Calculated properties

* C20H31N8O11V3Zn2 in P1: r2SCAN+rVV10 energy above the convex hull 135 meV/atom, atomisation energy per atom 4.76 eV/atom, density ρ 1.98 g/cc
* tetragonal AgAu2SiTe4 in I-42m: r2SCAN+rVV10 (remark: metallic, and in good metals electrons carry most of the heat) bulk modulus divided by modulus of rigidity 4.93, longitudinal sound velocity vL 3.19 km/s, S-wave velocity VS 1.27 km/s, vm 1.44 km/s, Debye temperature 139 K, theoretical minimum κL 0.34 W/m-K
* tetragonal Sc4CuIn3 in P4/mmm: DFT-r2SCAN plasma frequency ωp 3.41 eV, root mean square (RMS) electron velocity on the Fermi surface 3.84 ×10⁵ m/s, product of electrical resistivity ρ and carrier mean free path λ 17.5 ×10⁻¹⁶ Ω m², ωp,min 2.95 eV, largest intraband plasma frequency 3.63 eV, ρλ product along the best axis 15.5 ×10⁻¹⁶ Ω m²
* PbFI, sheet: DFT-HSE06 calculated band-gap energy 3.2 eV